DFT results

## Lu2Ni17 (P63/mmc)
r2SCAN meta-GGA results
ΔE_hull: 11 meV/atom
energy of cohesion: 4.80 eV per atom
D(EF): 1.01 per eV per atom
bare linear specific-heat coefficient γb: 45.2 mJ/(mol K²)
crystallographic density Dx: 9.80 g/cm3
observed: density = 9.591 g/cm³ (from lattice constants)

## TiPd4Pt (C2/m)
r2SCAN meta-GGA results
ΔE_hull: 66 meV/atom
energy of cohesion: 4.94 eV per atom
D(EF): 0.61 per eV per atom
bare linear specific-heat coefficient γb: 8.64 mJ/(mol K²)
crystallographic density Dx: 12.42 g/cm3
SOC-corrected formation energy: -0.478 eV per atom

## Ca2Pt6GaB (R-3m)
r2SCAN meta-GGA results
ΔE_hull: 45 meV/atom
energy of cohesion: 5.55 eV per atom
D(EF): 0.38 per eV per atom
bare linear specific-heat coefficient γb: 8.9 mJ/(mol K²)
crystallographic density Dx: 12.51 g/cm3
SOC-corrected formation energy: -0.782 eV per atom

## SrNi2Rh (R-3m)
r2SCAN meta-GGA results
ΔE_hull: 48 meV/atom
energy of cohesion: 4.22 eV per atom
D(EF): 1.57 per eV per atom
bare linear specific-heat coefficient γb: 14.84 mJ/(mol K²)
crystallographic density Dx: 6.63 g/cm3

## TiMnSn (P6_3/mmc)
r2SCAN meta-GGA results
ΔE_hull: 0.0 meV/atom
energy of cohesion: 4.01 eV per atom
D(EF): 0.60 per eV per atom
bare linear specific-heat coefficient γb: 4.23 mJ/(mol K²)
crystallographic density Dx: 6.95 g/cm3
SOC-corrected formation energy: -0.289 eV per atom

## TiNi6Al (P4/mmm)
r2SCAN meta-GGA results
ΔE_hull: 0.0 meV/atom
energy of cohesion: 4.98 eV per atom
D(EF): 0.57 per eV per atom
bare linear specific-heat coefficient γb: 10.80 mJ/(mol K²)
crystallographic density Dx: 7.95 g/cm3

## Cu3Au7Al2 (P-1)
r2SCAN meta-GGA results
ΔE_hull: 56 meV/atom
energy of cohesion: 3.71 eV per atom
D(EF): 0.26 per eV per atom
bare linear specific-heat coefficient γb: 7.2 mJ/(mol K²)
crystallographic density Dx: 13.95 g/cm3
SOC-corrected formation energy: -0.154 eV per atom

## PbMn3(BO3)4 (R32)
r2SCAN+U results
ΔE_hull: 64 meV/atom
D(EF): 0.16 per eV per atom
bare linear specific-heat coefficient γb: 7.4 mJ/(mol K²)
crystallographic density Dx: 4.97 g/cm3
SOC-corrected formation energy: -2.206 eV per atom

## BaCrN2 (Cmce)
r2SCAN meta-GGA results
ΔE_hull: 29 meV/atom
energy of cohesion: 4.75 eV per atom
D(EF): 0.19 per eV per atom
bare linear specific-heat coefficient γb: 1.76 mJ/(mol K²)
crystallographic density Dx: 5.56 g/cm3

## BaSr3Mg4 (P4/mmm)
r2SCAN meta-GGA results
ΔE_hull: 41 meV/atom
energy of cohesion: 1.83 eV per atom
D(EF): 0.85 per eV per atom
bare linear specific-heat coefficient γb: 16.00 mJ/(mol K²)
crystallographic density Dx: 2.71 g/cm3

## Rh2Cm5O12 (C2/m)
r2SCAN meta-GGA results
ΔE_hull: 0.0 meV/atom
energy of cohesion: 6.04 eV per atom
D(EF): 0.35 per eV per atom
bare linear specific-heat coefficient γb: 1.01 ×10⁻⁴ k_B/K per atom
crystallographic density Dx: 10.22 g/cm3
total magnetic moment: 32 μB per formula unit

## Zr5Fe2Pd (I4/mcm)
r2SCAN meta-GGA results
ΔE_hull: 106 meV/atom
energy of cohesion: 5.39 eV per atom
D(EF): 0.93 per eV per atom
bare linear specific-heat coefficient γb: 17.52 mJ/(mol K²)
crystallographic density Dx: 7.40 g/cm3

## Pd6In3Ga (P21/m)
r2SCAN meta-GGA results
ΔE_hull: 50 meV/atom
energy of cohesion: 4.02 eV per atom
D(EF): 0.36 per eV per atom
bare linear specific-heat coefficient γb: 8.5 mJ/(mol K²)
crystallographic density Dx: 10.69 g/cm3

## NbV6Mo (Amm2)
r2SCAN meta-GGA results
ΔE_hull: 60 meV/atom
energy of cohesion: 5.02 eV per atom
D(EF): 1.30 per eV per atom
bare linear specific-heat coefficient γb: 24.40 mJ/(mol K²)
crystallographic density Dx: 7.16 g/cm3

## Sc3Pd2Ga4 (C2/m)
r2SCAN meta-GGA results
ΔE_hull: 29 meV/atom
energy of cohesion: 4.33 eV per atom
D(EF): 0.32 per eV per atom
bare linear specific-heat coefficient γb: 6.84 mJ/(mol K²)
crystallographic density Dx: 6.67 g/cm3

## Ba2Co2Ge2N (P-1)
r2SCAN meta-GGA results
ΔE_hull: 15 meV/atom
energy of cohesion: 4.22 eV per atom
D(EF): 0.37 per eV per atom
bare linear specific-heat coefficient γb: 6.16 mJ/(mol K²)
crystallographic density Dx: 6.10 g/cm3

## Pt3InB (R-3m)
r2SCAN meta-GGA results
ΔE_hull: 0.0 meV/atom
energy of cohesion: 5.57 eV per atom
D(EF): 0.25 per eV per atom
bare linear specific-heat coefficient γb: 2.95 mJ/(mol K²)
crystallographic density Dx: 14.72 g/cm3
SOC-corrected formation energy: -0.406 eV per atom

## CoNi3 (Imm2)
r2SCAN meta-GGA results
ΔE_hull: 39 meV/atom
energy of cohesion: 4.65 eV per atom
D(EF): 1.06 per eV per atom
bare linear specific-heat coefficient γb: 10.00 mJ/(mol K²)
crystallographic density Dx: 9.23 g/cm3

## Cs3LiPu2Br9 (P-3m1)
r2SCAN+U results
ΔE_hull: 0.0 meV/atom
D(EF): 0.44 per eV per atom
bare linear specific-heat coefficient γb: 15.5 mJ/(mol K²)
crystallographic density Dx: 4.76 g/cm3
density of states at the Fermi level with spin-orbit coupling: 0.45 per eV per atom

## Sc2CrRu3 (P6_3/mmc)
r2SCAN meta-GGA results
ΔE_hull: 50 meV/atom
energy of cohesion: 5.41 eV per atom
D(EF): 0.85 per eV per atom
bare linear specific-heat coefficient γb: 12.06 mJ/(mol K²)
crystallographic density Dx: 7.69 g/cm3

## RaCe2S3 (P-3m1)
r2SCAN+rVV10 results
ΔE_hull: 46 meV/atom
energy of cohesion: 5.55 eV per atom
D(EF): 0.56 per eV per atom
bare linear specific-heat coefficient γb: 7.92 mJ/(mol K²)
crystallographic density Dx: 6.12 g/cm3
SOC-corrected formation energy: -2.278 eV per atom

## As3Se4 (R-3m)
r2SCAN+rVV10 results
ΔE_hull: 133 meV/atom
energy of cohesion: 2.85 eV per atom
D(EF): 0.44 per eV per atom
bare linear specific-heat coefficient γb: 7.28 mJ/(mol K²)
crystallographic density Dx: 5.65 g/cm3

## Ta2Nb6V (P-1)
r2SCAN meta-GGA results
ΔE_hull: 44 meV/atom
energy of cohesion: 6.56 eV per atom
D(EF): 1.26 per eV per atom
bare linear specific-heat coefficient γb: 26.73 mJ/(mol K²)
crystallographic density Dx: 10.14 g/cm3
SOC-corrected formation energy: 0.018 eV per atom

## SrAgAuZn2 (Imm2)
r2SCAN meta-GGA results
ΔE_hull: 48 meV/atom
energy of cohesion: 2.57 eV per atom
D(EF): 0.35 per eV per atom
bare linear specific-heat coefficient γb: 4.10 mJ/(mol K²)
crystallographic density Dx: 8.12 g/cm3
SOC-corrected formation energy: -0.370 eV per atom

## HfTiCu (P4/nmm)
r2SCAN meta-GGA results
ΔE_hull: 11 meV/atom
energy of cohesion: 5.10 eV per atom
D(EF): 0.47 per eV per atom
bare linear specific-heat coefficient γb: 3.36 mJ/(mol K²)
crystallographic density Dx: 9.54 g/cm3
SOC-corrected formation energy: -0.125 eV per atom

## Ni5Rh2Pd2 (P-1)
r2SCAN meta-GGA results
ΔE_hull: 43 meV/atom
energy of cohesion: 4.67 eV per atom
D(EF): 1.02 per eV per atom
bare linear specific-heat coefficient γb: 21.60 mJ/(mol K²)
crystallographic density Dx: 10.55 g/cm3

## BaAg2GaSn (Imm2)
r2SCAN meta-GGA results
ΔE_hull: 34 meV/atom
energy of cohesion: 3.15 eV per atom
D(EF): 0.33 per eV per atom
bare linear specific-heat coefficient γb: 3.95 mJ/(mol K²)
crystallographic density Dx: 7.15 g/cm3
SOC-corrected formation energy: -0.379 eV per atom

## Y6Rh2Sn (Immm)
r2SCAN meta-GGA results
ΔE_hull: 31 meV/atom
energy of cohesion: 4.99 eV per atom
D(EF): 0.66 per eV per atom
bare linear specific-heat coefficient γb: 13.95 mJ/(mol K²)
crystallographic density Dx: 6.01 g/cm3
SOC-corrected formation energy: -0.674 eV per atom

## Nb5Mo (Cmmm)
r2SCAN meta-GGA results
ΔE_hull: 13 meV/atom
energy of cohesion: 6.34 eV per atom
D(EF): 1.20 per eV per atom
bare linear specific-heat coefficient γb: 16.98 mJ/(mol K²)
crystallographic density Dx: 8.84 g/cm3

## MoCr2Si (P42/mmc)
r2SCAN meta-GGA results
ΔE_hull: 82 meV/atom
energy of cohesion: 4.47 eV per atom
D(EF): 0.57 per eV per atom
bare linear specific-heat coefficient γb: 5.36 mJ/(mol K²)
crystallographic density Dx: 7.27 g/cm3

## NbRhIr4 (Cmmm)
r2SCAN meta-GGA results
ΔE_hull: 64 meV/atom
energy of cohesion: 7.13 eV per atom
D(EF): 0.62 per eV per atom
bare linear specific-heat coefficient γb: 8.76 mJ/(mol K²)
crystallographic density Dx: 18.31 g/cm3
SOC-corrected formation energy: -0.405 eV per atom

## Mn2FePd5 (I4/mmm)
r2SCAN meta-GGA results
ΔE_hull: 61 meV/atom
energy of cohesion: 4.26 eV per atom
D(EF): 0.56 per eV per atom
bare linear specific-heat coefficient γb: 10.56 mJ/(mol K²)
crystallographic density Dx: 9.92 g/cm3